Simulation summary

Calculations on Sn on Zr's site in amorphous ZrO2 (mean over sites) with DFT-HSE06 (remark: this method failed its lab check; a learned potential made the glass) yield an effective correlation energy U (charge -1) of -1.16 eV.
With DFT-HSE06, we obtain for Ga_La in amorphous La–O (40 at.% La and 60 at.% O) (⟨…⟩ over sites) (remark: this method failed its lab check; a learned potential made the glass) an effective correlation energy U (charge -1) of -1.33 eV.
Calculations on H_O in amorphous Ge–O (33.3 at.% Ge and 66.7 at.% O) (⟨…⟩ over sites) with DFT-HSE06 (remark: this method failed its lab check; a learned potential made the glass) yield an effective correlation energy U (charge 0) of 0.09 eV.
With DFT-HSE06, we obtain for electrons trapped by the film itself in amorphous Al–N–O (42.9 at.% Al, 14.3 at.% N and 42.9 at.% O) (⟨…⟩ over sites) (remark: this method failed its lab check in oxides; a learned potential made the glass) an effective correlation energy U (charge -1) of -0.68 eV.
Calculations on Te_Ga in amorphous Ga–O (40 at.% Ga and 60 at.% O) (⟨…⟩ over sites) with DFT-HSE06 (remark: this method failed its lab check; a learned potential made the glass) yield an effective correlation energy U (charge +2) of -0.92 eV and an effective correlation energy U (charge +1) of 3.04 eV.
Calculations on F_O in amorphous La–Al–O (20 at.% La, 20 at.% Al and 60 at.% O) (⟨…⟩ over sites) with DFT-HSE06 (remark: this method failed its lab check; a learned potential made the glass; only 2 of 6 sites gave a value) yield an effective correlation energy U (charge 0) of -0.39 eV.
Calculations on electrons trapped by the film itself in amorphous Sr–Ti–O (20 at.% Sr, 20 at.% Ti and 60 at.% O) (⟨…⟩ over sites) with DFT-HSE06 (remark: this method failed its lab check; a learned potential made the glass) yield an effective correlation energy U (charge -1) of 1.06 eV.
Calculations on Re_Ga in amorphous In–Ga–Zn–O (14.3 at.% In, 14.3 at.% Ga, 14.3 at.% Zn and 57.1 at.% O) (⟨…⟩ over sites) with DFT-HSE06 (remark: this method failed its lab check; a learned potential made the glass) yield an effective correlation energy U (charge +2) of 0.75 eV and an effective correlation energy U (charge +1) of 0.35 eV.